Calculated properties

With r²SCAN, we obtain for cubic HfZrMoPt (F-43m, #216) a Hf 5d PDOS per atom integrated over occupied states of 2.9, a centroid of the occupied Hf 5d PDOS (EF = 0) of -2.58 eV, a Zr 4d PDOS per atom integrated over occupied states of 3.0, a centroid of the occupied Zr 4d PDOS (EF = 0) of -2.59 eV, a Mo 4d PDOS per atom integrated over occupied states of 5.6 and a centroid of the occupied Mo 4d PDOS (EF = 0) of -1.61 eV.
With r²SCAN, we obtain for monoclinic LaAg2TeO6 (P21/c, #14) an Ag 4d PDOS per atom integrated over occupied states of 9.7, a centroid of the occupied Ag 4d PDOS (EF = 0) of -2.48 eV, a La 5d PDOS per atom integrated over occupied states of 1.2, a centroid of the occupied La 5d PDOS (EF = 0) of -3.82 eV, a La 4f PDOS per atom integrated over occupied states of 0.2 and a centroid of the occupied La 4f PDOS (EF = 0) of -2.52 eV.
With r²SCAN, we obtain for hexagonal LiMg4Fe2H13 (P63/mmc, #194) a Fe 3d PDOS per atom integrated over occupied states of 7.3, a Fe 3d-band center vs. VBM (occupied states) of -0.89 eV, a H 1s PDOS per atom integrated over occupied states of 1.4 and a H 1s-band center vs. VBM (occupied states) of -3.86 eV.
Calculations on orthorhombic CaPt5Ge2 (Immm, #71) with r²SCAN yield a Pt 5d PDOS per atom integrated over occupied states of 9.0, a centroid of the occupied Pt 5d PDOS (EF = 0) of -3.63 eV, a Ge 4s PDOS per atom integrated over occupied states of 1.5, a centroid of the occupied Ge 4s PDOS (EF = 0) of -9.74 eV, a Ge 4p PDOS per atom integrated over occupied states of 2.9 and a centroid of the occupied Ge 4p PDOS (EF = 0) of -4.81 eV.
With r²SCAN, we obtain for tetragonal CaSc2Pd2 (P4/mbm, #127) a Sc 3d PDOS per atom integrated over occupied states of 1.7, a centroid of the occupied Sc 3d PDOS (EF = 0) of -1.96 eV, a Pd 4d PDOS per atom integrated over occupied states of 9.4 and a centroid of the occupied Pd 4d PDOS (EF = 0) of -3.55 eV.
With r²SCAN, we obtain for tetragonal Fe6Ge2N (P4/mmm, #123) a Fe 3d PDOS per atom integrated over occupied states of 6.7, a centroid of the occupied Fe 3d PDOS (EF = 0) of -2.96 eV, a Ge 4s PDOS per atom integrated over occupied states of 1.5, a centroid of the occupied Ge 4s PDOS (EF = 0) of -9.85 eV, a Ge 4p PDOS per atom integrated over occupied states of 3.3 and a centroid of the occupied Ge 4p PDOS (EF = 0) of -4.34 eV.
Calculations on La3Nb8O24 (C2/m) with r²SCAN yield a La 5d PDOS per atom integrated over occupied states of 1.1, a centroid of the occupied La 5d PDOS (EF = 0) of -5.56 eV, a La 4f PDOS per atom integrated over occupied states of 0.2, a centroid of the occupied La 4f PDOS (EF = 0) of -4.39 eV, a Nb 4d PDOS per atom integrated over occupied states of 2.5 and a centroid of the occupied Nb 4d PDOS (EF = 0) of -6.54 eV.
Calculations on orthorhombic Sc2NiSn6 (Cmmm, #65) with r²SCAN yield a Sn 5p PDOS per atom integrated over occupied states of 2.7 and a centroid of the occupied Sn 5p PDOS (EF = 0) of -3.31 eV.
Calculations on MnZrTaO6 (P42nm) with r²SCAN+U yield a Mn 3d PDOS per atom integrated over occupied states of 4.9, a Mn 3d-band center vs. VBM (occupied states) of -3.78 eV, a Zr 4d PDOS per atom integrated over occupied states of 1.7, a Zr 4d-band center vs. VBM (occupied states) of -4.26 eV, a Ta 5d PDOS per atom integrated over occupied states of 2.3 and a Ta 5d-band center vs. VBM (occupied states) of -4.69 eV.
Calculations on orthorhombic K2BiWO4(PO4) (Ibca, #73) with r²SCAN yield a K 3p PDOS per atom integrated over occupied states of 6.0, a K 3p-band center vs. VBM (occupied states) of -11.38 eV, a Bi 6s PDOS per atom integrated over occupied states of 1.9, a Bi 6s-band center vs. VBM (occupied states) of -7.37 eV, a Bi 6p PDOS per atom integrated over occupied states of 1.1 and a Bi 6p-band center vs. VBM (occupied states) of -4.16 eV.
Calculations on C8H4BrN2OTl (P21/c) with r²SCAN+rVV10 yield a Br 4p PDOS per atom integrated over occupied states of 5.0 and a Br 4p-band center vs. VBM (occupied states) of -2.74 eV.
Calculations on monoclinic Rb3Ba2US6 (C2/m, #12) with r²SCAN+rVV10 yield a Rb 4p PDOS per atom integrated over occupied states of 6.0, a Rb 4p-band center vs. VBM (occupied states) of -10.58 eV, a Ba 5p PDOS per atom integrated over occupied states of 6.0, a Ba 5p-band center vs. VBM (occupied states) of -12.08 eV, a U 6d PDOS per atom integrated over occupied states of 2.7 and a U 5f PDOS per atom integrated over occupied states of 2.8.
Calculations on tetragonal Ag2FeGeS4 (I-4, #82) with r²SCAN yield a Ge 4p PDOS per atom integrated over occupied states of 2.1, a S 3p PDOS per atom integrated over occupied states of 4.8 and a S 3p-band center vs. VBM (occupied states) of -3.81 eV.
With r²SCAN, we obtain for monoclinic CaGa2As2 (P2/m, #10) a Ga 4s PDOS per atom integrated over occupied states of 1.1, a Ga 4s-band center vs. VBM (occupied states) of -6.90 eV, a Ga 4p PDOS per atom integrated over occupied states of 1.9, an As 4s PDOS per atom integrated over occupied states of 1.5, an As 4s-band center vs. VBM (occupied states) of -11.13 eV and an As 4p PDOS per atom integrated over occupied states of 4.1.
With r²SCAN+rVV10, we obtain for SrSb2S4 (Cc) a Sb 5s PDOS per atom integrated over occupied states of 1.9, a Sb 5s-band center vs. VBM (occupied states) of -8.05 eV, a Sb 5p PDOS per atom integrated over occupied states of 2.3, a S 3p PDOS per atom integrated over occupied states of 4.8 and a S 3p-band center vs. VBM (occupied states) of -2.42 eV.
With r²SCAN, we obtain for tetragonal Sc2Ir5AlSi2 (P4/mbm, #127) a Sc 3d PDOS per atom integrated over occupied states of 1.8, a centroid of the occupied Sc 3d PDOS (EF = 0) of -2.97 eV, an Ir 5d PDOS per atom integrated over occupied states of 8.1, a centroid of the occupied Ir 5d PDOS (EF = 0) of -3.43 eV, an Al 3p PDOS per atom integrated over occupied states of 2.3 and a centroid of the occupied Al 3p PDOS (EF = 0) of -4.05 eV.
Calculations on monoclinic KBaInSb2 (C2/m, #12) with r²SCAN+rVV10 yield a K 3p PDOS per atom integrated over occupied states of 6.0, a K 3p-band center vs. VBM (occupied states) of -14.75 eV, a Ba 5p PDOS per atom integrated over occupied states of 6.0, a Ba 5p-band center vs. VBM (occupied states) of -13.70 eV, an In 5s PDOS per atom integrated over occupied states of 1.2 and an In 5s-band center vs. VBM (occupied states) of -5.64 eV.
With r²SCAN, we obtain for BaMg2In4Al (R-3m) an Al 3p PDOS per atom integrated over occupied states of 2.0 and a centroid of the occupied Al 3p PDOS (EF = 0) of -4.20 eV.
Calculations on monoclinic KCeVS4 (P21/m, #11) with r²SCAN+rVV10 yield a K 3p PDOS per atom integrated over occupied states of 6.0, a centroid of the occupied K 3p PDOS (EF = 0) of -14.19 eV, a Ce 5d PDOS per atom integrated over occupied states of 1.8, a Ce 4f PDOS per atom integrated over occupied states of 1.2, a centroid of the occupied Ce 4f PDOS (EF = 0) of -0.53 eV and a V 3d PDOS per atom integrated over occupied states of 3.7.
Calculations on Sc3ZrFe8 (R3m) with r²SCAN yield a Sc 3d PDOS per atom integrated over occupied states of 2.0, a centroid of the occupied Sc 3d PDOS (EF = 0) of -1.49 eV, a Zr 4d PDOS per atom integrated over occupied states of 3.2, a centroid of the occupied Zr 4d PDOS (EF = 0) of -1.99 eV, a Fe 3d PDOS per atom integrated over occupied states of 6.8 and a centroid of the occupied Fe 3d PDOS (EF = 0) of -2.10 eV.
Calculations on monoclinic Ti2Nb3Si4 (P21/c, #14) with r²SCAN yield a Ti 3d PDOS per atom integrated over occupied states of 2.9, a centroid of the occupied Ti 3d PDOS (EF = 0) of -2.09 eV, a Nb 4d PDOS per atom integrated over occupied states of 4.5, a centroid of the occupied Nb 4d PDOS (EF = 0) of -2.93 eV, a Si 3p PDOS per atom integrated over occupied states of 2.9 and a centroid of the occupied Si 3p PDOS (EF = 0) of -3.83 eV.
With r²SCAN, we obtain for tetragonal FeAl2S4 (I-4, #82) a Fe 3d PDOS per atom integrated over occupied states of 6.3, a Fe 3d-band center vs. VBM (occupied states) of -3.13 eV, an Al 3p PDOS per atom integrated over occupied states of 1.6, a S 3p PDOS per atom integrated over occupied states of 4.8 and a S 3p-band center vs. VBM (occupied states) of -3.61 eV.
Calculations on rhombohedral Ni3RhS6 (R3, #146) with r²SCAN yield a Ni 3d PDOS per atom integrated over occupied states of 8.5, a centroid of the occupied Ni 3d PDOS (EF = 0) of -3.00 eV, a Rh 4d PDOS per atom integrated over occupied states of 7.8, a centroid of the occupied Rh 4d PDOS (EF = 0) of -3.35 eV, a S 3p PDOS per atom integrated over occupied states of 4.5 and a centroid of the occupied S 3p PDOS (EF = 0) of -4.07 eV.
With r²SCAN, we obtain for orthorhombic Cs3OsO5 (Cmcm, #63) a Cs 5p PDOS per atom integrated over occupied states of 5.9, a Cs 5p-band center vs. VBM (occupied states) of -8.87 eV, an Os 5d PDOS per atom integrated over occupied states of 4.9, an Os 5d-band center vs. VBM (occupied states) of -6.65 eV, an O 2p PDOS per atom integrated over occupied states of 4.9 and an O 2p-band center vs. VBM (occupied states) of -3.86 eV.
Calculations on Sr3Gd4O9 (R3) with r²SCAN yield a Gd 5d PDOS per atom integrated over occupied states of 1.3, a Gd 5d-band center vs. VBM (occupied states) of -2.01 eV, a Gd 4f PDOS per atom integrated over occupied states of 7.1, a Gd 4f-band center vs. VBM (occupied states) of -1.98 eV, an O 2p PDOS per atom integrated over occupied states of 5.0 and an O 2p-band center vs. VBM (occupied states) of -1.43 eV.
With r²SCAN+U, we obtain for triclinic LiFeV(PO4)2F2 (P1, #1) a Fe 3d PDOS per atom integrated over occupied states of 5.6, a Fe 3d-band center vs. VBM (occupied states) of -6.23 eV, a V 3d PDOS per atom integrated over occupied states of 2.9, a V 3d-band center vs. VBM (occupied states) of -3.46 eV, a P 3p PDOS per atom integrated over occupied states of 1.0 and a P 3p-band center vs. VBM (occupied states) of -5.55 eV.
Calculations on orthorhombic Ba2Lu2O5 (Ima2, #46) with r²SCAN yield an O 2p PDOS per atom integrated over occupied states of 5.1 and an O 2p-band center vs. VBM (occupied states) of -2.06 eV.
With r²SCAN, we obtain for hexagonal Ti3Fe2Sn3 (P-62m, #189) a Sn 5p PDOS per atom integrated over occupied states of 2.9 and a centroid of the occupied Sn 5p PDOS (EF = 0) of -3.54 eV.
Calculations on rhombohedral Sc3PuS4 (R-3m, #166) with r²SCAN yield a Sc 3d PDOS per atom integrated over occupied states of 1.9, a centroid of the occupied Sc 3d PDOS (EF = 0) of -3.62 eV, a Pu 6d PDOS per atom integrated over occupied states of 2.2, a Pu 5f PDOS per atom integrated over occupied states of 5.5, a centroid of the occupied Pu 5f PDOS (EF = 0) of -1.09 eV and a S 3p PDOS per atom integrated over occupied states of 4.6.
With r²SCAN, we obtain for cubic MgZrPtGa (F-43m, #216) a Zr 4d PDOS per atom integrated over occupied states of 3.3, a centroid of the occupied Zr 4d PDOS (EF = 0) of -2.94 eV, a Pt 5d PDOS per atom integrated over occupied states of 9.0, a centroid of the occupied Pt 5d PDOS (EF = 0) of -3.95 eV, a Ga 4s PDOS per atom integrated over occupied states of 1.4 and a centroid of the occupied Ga 4s PDOS (EF = 0) of -7.03 eV.
With r²SCAN, we obtain for tetragonal BaAu3In4 (P4/mmm, #123) an In 5p PDOS per atom integrated over occupied states of 2.1 and a centroid of the occupied In 5p PDOS (EF = 0) of -3.32 eV.
Calculations on Hf6NbZn5 (Immm) with r²SCAN yield a Hf 5d PDOS per atom integrated over occupied states of 3.4, a centroid of the occupied Hf 5d PDOS (EF = 0) of -1.72 eV, a Nb 4d PDOS per atom integrated over occupied states of 4.7, a centroid of the occupied Nb 4d PDOS (EF = 0) of -1.20 eV, a Zn 3d PDOS per atom integrated over occupied states of 9.9 and a centroid of the occupied Zn 3d PDOS (EF = 0) of -7.14 eV.